DFT results

Q: What does r2SCAN give for RbY(TeO3)2 [#62]?
A: The bulk modulus K is 27 GPa.

Task: estimate the r2SCAN+rVV10 result for the gold niobium selenide Au3NbSe4 [#215].
Answer: bulk modulus K 36 GPa

Q: What does r2SCAN+rVV10 give for AgBiS2 (silver bismuth sulfide) [#123]?
A: The bulk modulus K is 78 GPa.

Task: estimate the r2SCAN result for Ba3LaPd4 [P21/m].
Answer: bulk modulus K 36 GPa

Task: estimate the r2SCAN result for the zirconium platinum silicide ZrPtSi3 [#10].
Answer: bulk modulus K 156 GPa

Task: estimate the r2SCAN result for intermetallic Y2Au2In [#127].
Answer: bulk modulus K 89 GPa

Q: What does r2SCAN give for intermetallic MgPd8Al2 [#71]?
A: The bulk modulus K is 152 GPa.

Task: estimate the r2SCAN result for Sr2SiO4 (strontium orthosilicate) [#70].
Answer: bulk modulus K 92 GPa

Q: What does r2SCAN give for intermetallic RhPdAl2 [#123]?
A: The bulk modulus K is 189 GPa.

Task: estimate the r2SCAN result for Sc2Mg2Cu2AuZn [#115].
Answer: bulk modulus K 88 GPa

Task: estimate the PBEsol result for the magnesium zinc sulfide Mg3Zn4S7 [#160].
Answer: bulk modulus K 68 GPa

Q: What does MACE-MPA-0+D3(BJ) (machine-learned potential) give for In5GaNP4As [R3]?
A: The bulk modulus K is 76 GPa.